1. Sn in the Cu matrix at −0.3 GPa and a temperature of 390 °C: GGA-PBEsol (remark: positive pressure is hydrostatic tension) solute-vacancy binding energy 0.369 eV, solute's relaxation volume 10.0 Å³
2. Sn in the Ag matrix at +0.6 GPa and a temperature of 500 °C: VASP (PBE) (remark: positive pressure is hydrostatic tension) solute-vacancy binding energy 0.232 eV, exchange barrier 0.435 eV, solute's relaxation volume 5.20 Å³, log10 of the solute's D in cm²/s -9.756